## Ga₂B₃P₅ in Imm2, No. 44
DFT (PBEsol) results
lowest zone-center optical phonon frequency (negative if imaginary): 83.16 1/cm
mean linear thermal expansivity at 300 K: 3.377 ×10⁻⁶ K⁻¹
average Grüneisen parameter at 300 K: 0.603
C_p(300 K): 181.6 J/(mol K)
standard entropy at 298.15 K: 169.8 J/(mol K)

## SnSi₂ in I-4m2, No. 119
r2SCAN meta-GGA results
lowest zone-center optical phonon frequency (negative if imaginary): 69.81 1/cm
mean linear thermal expansivity at 300 K: 4.143 ×10⁻⁶ K⁻¹
average Grüneisen parameter at 300 K: 0.622
C_p(300 K): 64.95 J/(mol K)
standard entropy at 298.15 K: 79.50 J/(mol K)

## Ba2MgAl2As4 in C2/m
r2SCAN meta-GGA results
lowest zone-center optical phonon frequency (negative if imaginary): 49.40 1/cm
mean linear thermal expansivity at 300 K: 14.89 ×10⁻⁶ K⁻¹
average Grüneisen parameter at 300 K: 1.412
C_p(300 K): 214.65 J/(mol K)
standard entropy at 298.15 K: 325.89 J/(mol K)

## HfNb₃CN₃ in Pm-3m, No. 221
r2SCAN meta-GGA results
lowest zone-center optical phonon frequency (negative if imaginary): 126.3 1/cm
mean linear thermal expansivity at 300 K: 10.39 ×10⁻⁶ K⁻¹
average Grüneisen parameter at 300 K: 3.233
C_p(300 K): 165.28 J/(mol K)
standard entropy at 298.15 K: 198.16 J/(mol K)

## MgHfIr2 in Fm-3m
r2SCAN meta-GGA results
lowest zone-center optical phonon frequency (negative if imaginary): 159.2 1/cm
mean linear thermal expansivity at 300 K: 7.041 ×10⁻⁶ K⁻¹
average Grüneisen parameter at 300 K: 1.790
C_p(300 K): 94.28 J/(mol K)
standard entropy at 298.15 K: 129.40 J/(mol K)

## La₂AsSe in Pmmn, No. 59
PET-OMAD-S (machine-learned potential) results
lowest zone-center optical phonon frequency (negative if imaginary): 47.79 1/cm
mean linear thermal expansivity at 300 K: 7.872 ×10⁻⁶ K⁻¹
average Grüneisen parameter at 300 K: 1.167
C_p(300 K): 98.04 J/(mol K)
standard entropy at 298.15 K: 171.24 J/(mol K)

## Sc₂Te₃ in Immm, No. 71
PET-OMAD-S (machine-learned potential) results
lowest zone-center optical phonon frequency (negative if imaginary): 55.49 1/cm
mean linear thermal expansivity at 300 K: 19.88 ×10⁻⁶ K⁻¹
average Grüneisen parameter at 300 K: 1.383
C_p(300 K): 123.00 J/(mol K)
standard entropy at 298.15 K: 206.00 J/(mol K)

## InAlPAs in P3m1, No. 156
r2SCAN meta-GGA results
lowest zone-center optical phonon frequency (negative if imaginary): 64.70 1/cm
mean linear thermal expansivity at 300 K: 4.372 ×10⁻⁶ K⁻¹
in-plane (⊥ c) coefficient of linear thermal expansion at 300 K: 4.396 ×10⁻⁶ K⁻¹
linear thermal expansivity along c at 300 K: 4.324 ×10⁻⁶ K⁻¹
average Grüneisen parameter at 300 K: 0.620
C_p(300 K): 89.20 J/(mol K)

## AsNO in I2₁2₁2₁, No. 24
r2SCAN meta-GGA results
lowest zone-center optical phonon frequency (negative if imaginary): 187.8 1/cm
mean linear thermal expansivity at 300 K: 5.479 ×10⁻⁶ K⁻¹
average Grüneisen parameter at 300 K: 0.383
C_p(300 K): 50.91 J/(mol K)
standard entropy at 298.15 K: 51.42 J/(mol K)

## ScYAuAg in F-43m
r2SCAN meta-GGA results
lowest zone-center optical phonon frequency (negative if imaginary): 51.60 1/cm
mean linear thermal expansivity at 300 K: 14.89 ×10⁻⁶ K⁻¹
average Grüneisen parameter at 300 K: 2.164
C_p(300 K): 101.96 J/(mol K)
standard entropy at 298.15 K: 191.60 J/(mol K)

## HfPdSi in C2/m, No. 12
PET-OMAD-S (machine-learned potential) results
lowest zone-center optical phonon frequency (negative if imaginary): 106.8 1/cm
mean linear thermal expansivity at 300 K: 9.582 ×10⁻⁶ K⁻¹
average Grüneisen parameter at 300 K: 2.026
C_p(300 K): 69.39 J/(mol K)
standard entropy at 298.15 K: 93.60 J/(mol K)

## MoAs₂ in C2/m, No. 12, at 5 GPa
PET-OMAD-S (machine-learned potential) results
lowest zone-center optical phonon frequency (negative if imaginary): 145.6 1/cm
mean linear thermal expansivity at 300 K: 7.245 ×10⁻⁶ K⁻¹
average Grüneisen parameter at 300 K: 1.508
C_p(300 K): 69.60 J/(mol K)
standard entropy at 298.15 K: 84.42 J/(mol K)

## Cu2AlBSe4 in I-4
r2SCAN meta-GGA results
lowest zone-center optical phonon frequency (negative if imaginary): 71.37 1/cm
mean linear thermal expansivity at 300 K: 8.874 ×10⁻⁶ K⁻¹
average Grüneisen parameter at 300 K: 1.167
C_p(300 K): 178.40 J/(mol K)
standard entropy at 298.15 K: 239.76 J/(mol K)

## Ga₂SSe₂ in Imm2, No. 44
PET-OMAD-S (machine-learned potential) results
lowest zone-center optical phonon frequency (negative if imaginary): 67.00 1/cm
mean linear thermal expansivity at 300 K: 5.293 ×10⁻⁶ K⁻¹
average Grüneisen parameter at 300 K: 0.280
C_p(300 K): 116.10 J/(mol K)
standard entropy at 298.15 K: 174.50 J/(mol K)

## GeSSe in I2₁2₁2₁, No. 24
DFT (PBEsol) results
lowest zone-center optical phonon frequency (negative if imaginary): 48.05 1/cm
average high-frequency dielectric constant: 7.074
mean linear thermal expansivity at 300 K: 13.22 ×10⁻⁶ K⁻¹
average Grüneisen parameter at 300 K: 0.461
C_p(300 K): 68.82 J/(mol K)
standard entropy at 298.15 K: 103.41 J/(mol K)

## Ga₂PSb in C2/m, No. 12
PET-OMAD-S (machine-learned potential) results
remark: doubtful
lowest zone-center optical phonon frequency (negative if imaginary): 69.14 1/cm
mean linear thermal expansivity at 300 K: 23.26 ×10⁻⁶ K⁻¹
average Grüneisen parameter at 300 K: 2.416
C_p(300 K): 100.96 J/(mol K)
standard entropy at 298.15 K: 169.28 J/(mol K)